1. orthorhombic NiSbO2 in C2221: r2SCAN volume of the conventional unit cell 218.1 Å³, number of formula units Z 4, volume per atom 13.63 Å³
2. tetragonal InAuPd in I4mm: r2SCAN-L cell volume V 108.7 Å³, number of formula units Z 2
3. cubic LaH3F6 in Pm-3: HSE06 cell volume 99.90 Å³, number of formula units Z 1
4. rhombohedral AlBiLa2O6 in R-3: PBE volume of the conventional unit cell (hexagonal axes, Z = 3) 424.5 Å³
5. hexagonal Bi2TiZr6 in P-62m: r2SCAN cell volume 209.1 Å³, number of formula units Z 1, volume per atom 23.23 Å³
6. monoclinic HfZrPb2O6 in Cm: PBE unit cell volume 296.6 Å³, number of atoms in the cell 20
7. orthorhombic Hf2FeKO6 in Amm2: r2SCAN (remark: not the ground state) unit-cell volume 272.7 Å³, number of atoms in the cell 20
8. monoclinic Al5RuCuCo2Pt in Cm: BEEF-vdW unit cell volume 286.2 Å³, number of formula units Z 2